Compound  Symmetry  Functional  Remark  Result
Ga3Al2Sb5  I-4m2  r2SCAN+D3(BJ)+SOC  -  cell volume V 573.1 Å³; number of formula units Z 2
HfTiO$_{4}$  Cmmm  BEEF-vdW  -  cell volume V 141.1 Å³; number of atoms in the cell 12
BaPdSi2  R-3m  DFT-LDA  -  cell volume V (hexagonal axes, 12 atoms) 257.4 Å³
PrAuSn  P6$_{3}$mc  r2SCAN meta-GGA  -  cell volume V (6 atoms) 152.8 Å³
LuScO$_{3}$  R3m  rev-vdW-DF2  doubtful: the cell isn't fully relaxed  cell volume V (hexagonal axes) 197.4 Å³; number of atoms in the cell 15
4H-ZnS  P6$_{3}$mc  r2SCAN+rVV10  -  cell volume V (Z = 4) 154.8 Å³
Pb2Si6C7Ge  R3m  DFT (PBEsol)  -  cell volume V (hexagonal axes, Z = 3) 633.0 Å³
antifluorite dipotassium hexachloroplatinate  Fm-3m, cubic  PET-OMat-S (machine-learned potential)  -  cell volume V (Z = 4) 1003 Å³
HgSO$_{4}$  Pmn2$_{1}$  HSE06 hybrid DFT  -  cell volume V 158.0 Å³; number of formula units Z 2
Zr$_{2}$SnSe$_{5}$Te  Cm  r2SCAN+rVV10+SOC  -  cell volume V (18 atoms) 492.9 Å³
orthorhombic Ca$_{2}$Si  -  LAK  -  cell volume V (Z = 4) 328.6 Å³
TiAu$_{4}$  I4/m  HSE06 hybrid DFT  -  cell volume V 168.9 Å³; number of formula units Z 2
Ti$_{7}$Nb$_{3}$Ga$_{3}$Sb$_{3}$  P$\bar{6}$2m  r2SCAN+rVV10  -  cell volume V (Z = 1) 279.4 Å³
Sc$_{2}$MnFeAu$_{8}$  I4/mmm  r2SCAN+rVV10  -  cell volume V 412.0 Å³; number of formula units Z 2; volume per atom 17.17 Å³
ZrRhAuZn  I$\bar{4}$m2  r2SCAN meta-GGA  -  cell volume V (8 atoms) 130.5 Å³
W3Ni4Pd4  Immm  r2SCAN meta-GGA  -  cell volume V (22 atoms) 295.5 Å³; volume per atom 13.43 Å³
LuCrB4  Cmmm  DFT (PBEsol)  -  cell volume V 219.6 Å³; number of atoms in the cell 24
AlNb$_{3}$  R$\bar{3}$m  DFT (PBEsol)  -  cell volume V (hexagonal axes) 203.8 Å³; number of formula units Z 3
LiAlW2O8  P-3m1  AM05  -  cell volume V (Z = 1) 157.6 Å³; volume per atom 13.13 Å³
Pd7Ag2  P-31m  r2SCAN meta-GGA  -  cell volume V (9 atoms) 138.6 Å³
CsFePuCl$_{6}$  C2  r2SCAN+U+rVV10  -  cell volume V (Z = 2) 607.7 Å³
BAlSb$_{2}$  R3m  PET-OMAD-S (machine-learned potential)  -  cell volume V (hexagonal axes, 12 atoms) 277.7 Å³; volume per atom 23.14 Å³
SrRuNO$_{2}$  P4/mmm  AM05  doubtful  cell volume V (5 atoms) 60.35 Å³
Ca$_{2}$Ag$_{2}$AlGa$_{5}$  Amm2  r2SCAN meta-GGA  -  cell volume V 401.0 Å³; number of atoms in the cell 20
spinel Sn3N4  Fd-3m  r2SCAN+D3(BJ)+SOC  -  cell volume V 731.0 Å³; number of formula units Z 8
ReZn  Pm$\bar{3}$m  rSCAN  -  cell volume V 27.47 Å³; number of formula units Z 1
Ag$_{2}$PbCl$_{4}$  C2/m  GFN1-xTB (tight binding)  -  cell volume V (Z = 2) 365.2 Å³; volume per atom 26.09 Å³
ScVF7  Cmcm  r2SCAN+U  -  cell volume V (36 atoms) 457.6 Å³; volume per atom 12.71 Å³
LiAlO$_{2}$  P4$_{1}$2$_{1}$2  r2SCAN meta-GGA  -  cell volume V (Z = 4) 166.4 Å³; volume per atom 10.40 Å³
2H-WSSe  -  PBE+D3(BJ)  -  cell volume V 111.3 Å³; number of atoms in the cell 6
CoNi$_{14}$Rh  Amm2  r2SCAN meta-GGA  -  cell volume V 346.2 Å³; number of atoms in the cell 32
TiMo$_{6}$  R$\bar{3}$m  r2SCAN meta-GGA  -  cell volume V (hexagonal axes, 21 atoms) 327.8 Å³; volume per atom 15.61 Å³